Calculated properties

## Al₃Zn₄ [P6₃/m], neutral zinc vacancy (next to 3 Al and 9 Zn), 28-atom supercell
HISS results
density of states within about 0.4 eV of the Fermi level: 0.303 states/eV per atom

## Ir3Ge7-type molybdenum antimonide, -2% [001] uniaxial strain
DFT (PBEsol) results
density of states within about 0.4 eV of the Fermi level: 0.818 states/eV per atom
energy relative to the unstrained cell: 3.921 meV/atom
uniaxial stress, positive in tension: -2.818 GPa

## BiTeU [P4/nmm]
TM results
density of states within about 0.4 eV of the Fermi level: 1.137 states/eV per atom
spin polarisation near the Fermi level: 78.70 %
largest spin moment on one atom: 2.583 μB

## Ir₃LaNi₂ [P6/mmm], neutral lanthanum antisite on the nickel site, 36-atom supercell
BEEF-vdW results
density of states within about 0.4 eV of the Fermi level: 0.893 states/eV per atom

## MoTe₈TiW₂ [P3m1], +1.6% strain along the [1-100] axis, no transverse cell relaxation
DFT-LDA results
density of states within about 0.4 eV of the Fermi level: 0.279 states/eV per atom

## CrW [Pm-3m], vanadium at the tungsten position, x_V = 12.5%
HSE06 hybrid DFT results
density of states within about 0.4 eV of the Fermi level: 0.366 states/eV per atom

## LaTa6Sn6 [P6/mmm]
r2SCAN+SOC results
density of states within about 0.4 eV of the Fermi level: 0.337 states/eV per atom

## PdIn [C2/m], neutral In vacancy (next to 6 Pd), 30-atom cell
HSE06 hybrid DFT results
density of states within about 0.4 eV of the Fermi level: 0.326 states/eV per atom

## S₂Se₆Sn₂TaTi [Pm]
DFT-LDA results
density of states within about 0.4 eV of the Fermi level: 0.308 states/eV per atom

## CLa₂MgN [Cmmm], superlattice with a 1 + 1 repeat
DFT (PBEsol) results
density of states within about 0.4 eV of the Fermi level: 0.483 states/eV per atom

## Mn2IrCo2PdGa2 [Pmmm]
BEEF-vdW results
density of states within about 0.4 eV of the Fermi level: 0.485 states/eV per atom
spin polarisation near the Fermi level: 29.44 %
largest spin moment on one atom: 3.371 μB

## BGaSb₂ [R3m], neutral gallium antisite on the boron site, 28-atom supercell
DFT (PBEsol) results
density of states within about 0.4 eV of the Fermi level: 0.104 states/eV per atom

## Al₃CuNi [R3m], neutral aluminum vacancy (next to 6 Al, 3 Cu and 3 Ni), 35-atom supercell
HSE06 hybrid DFT results
density of states within about 0.4 eV of the Fermi level: 0.285 states/eV per atom

## Ag₂CdInLa [P4/mmm]
r2SCAN meta-GGA results
density of states within about 0.4 eV of the Fermi level: 0.654 states/eV per atom

## B₄Co₄Fe₃Ni [Cm]
r2SCAN+rVV10 results
density of states within about 0.4 eV of the Fermi level: 0.539 states/eV per atom
spin polarisation near the Fermi level: -54.91 %
largest spin moment on one atom: 2.665 μB

## SeTeV₃ [Cmcm]
r2SCAN+rVV10 results
density of states within about 0.4 eV of the Fermi level: 0.735 states/eV per atom